When rhombohedral AlAg$_{4}$Mg$_{3}$ (R$\bar{3}$m, #166) is calculated with r²SCAN, the position of the reflectivity dip is 700 nm and the reflectivity at the bottom of the spectral dip is 53 %.